Computed values

[r²SCAN] zinc cobaltite (ZnCo2O4) [R3m] (remark: the magnetic order is undecided): net moment per formula unit = 2.00 μB
[r²SCAN] Li2N2Np [P-3m1]: net moment per formula unit = 0.00 μB
[HSE06] RbPrCdSe3 [Cmcm] (remark: other calculations of this phase find no net moment): net moment per formula unit = 2.00 μB
[r²SCAN+rVV10] Fe4Se5V [P21/m] (remark: the magnetic order is undecided): net moment per formula unit = 0.00 μB
[PBEsol] Cr3FeW2 [Amm2] (remark: another spin order may be lower): net moment per formula unit = 2.04 μB
[SCAN] MnV8W3 [P-4m2] (remark: another spin order may be lower): net moment per formula unit = 2.33 μB
[r²SCAN+U] AgCu2LiO4 [C2/m]: net moment per formula unit = 0.00 μB